Q: What does r²SCAN give for Be2AsN3 (Cmc21)?
A: The conventional cell volume (24 atoms) is 205.9 Å³.

Q: What does PET-OMat-S (machine-learned potential) give for ZrSi7C8 (P3m1)?
A: The conventional cell volume (16 atoms) is 179.1 Å³ and the volume per atom is 11.20 Å³.

Task: estimate the PET-OMat-S (machine-learned potential) result for GaIn3PSb2As (Pm).
Answer: conventional cell volume 243.7 Å³ and number of formula units Z 1

Task: estimate the HSE result for Ta3As5 (Cmcm, No. 63) (remark: doubtful: this method may have relaxed the cell to another structure than the given one).
Answer: conventional cell volume 664.2 Å³ and number of atoms in the cell 32

Q: What does PET-OMat-S (machine-learned potential) give for EuMn2P2 (P-3m1, No. 164)?
A: The conventional cell volume (5 atoms) is 86.53 Å³.

Q: What does PET-OMat-S (machine-learned potential) give for L12 Pt3Ag (Pm-3m)?
A: The conventional cell volume (Z = 1) is 63.92 Å³.

Task: estimate the rVV10 result for CdSnS3 (R-3, No. 148).
Answer: conventional cell volume (hexagonal axes, Z = 6) 696.2 Å³

Q: What does GGA-PBEsol give for Zr2Rh4FeNi (Cmmm, No. 65)?
A: The conventional cell volume is 232.6 Å³, the number of atoms in the cell is 16 and the volume per atom is 14.54 Å³.